Computed values

Task: estimate the DD-RSH-CAM result for a Li interstitial (Li(i)) in Li2CN2 (lithium cyanamide) (I4/mmm) (remark: further charges may be stable).
Answer: transition level above valence band (+1/0) 5.64 eV and transition level below conduction band (+1/0) 1.26 eV

Task: estimate the LDA+SOC result for CrNiCo4Al2 (R-3m).
Answer: net magnetic moment 0.60 μB per atom

Task: estimate the GGA-PBEsol result for LaZn3In (I4mm).
Answer: elastic constant C33 98.01 GPa, elastic constant C44 29.75 GPa, Poisson's ratio (Hill average) 0.314, longitudinal speed of sound in a polycrystal 3.994 km/s, transverse speed of sound in a polycrystal 2.081 km/s and elastic Debye temperature 253.0 K

Task: estimate the r²SCAN result for Ta3NiAl2N (Fd-3m).
Answer: plasma frequency 1.64 eV, rms Fermi velocity 1.95 ×10⁵ m/s and resistivity times mean free path 38.7 ×10⁻¹⁶ Ω m²

Task: estimate the r²SCAN with HSE06 band edges result for Y at the Ba position (Y(Ba)) in Ba2LaNbO6 (C2/m) (remark: further charges may be stable).
Answer: emission width at 300 K (hole capture at charge 0) 0.65 eV

Task: estimate the optB86b-vdW result for a neutral Ag antisite on the Ni site (Ag(Ni)) (4-fold site) in AgNi5Te8 (I-4m2) (28-atom cell).
Answer: density of states within about 0.4 eV of the Fermi level 0.628 states/eV per atom

Task: estimate the HSE result for In2AlN3 (Cmc21).
Answer: calculated band gap 2.06 eV

Q: What does r²SCAN give for Ba5Si2Sb (I4/mcm)?
A: The bulk over shear modulus is 1.61, the longitudinal sound speed is 3.35 km/s, the transverse sound speed is 1.95 km/s, the mean sound speed is 2.17 km/s, the Debye temperature is 190 K and the minimum lattice thermal conductivity is 0.35 W/(m K).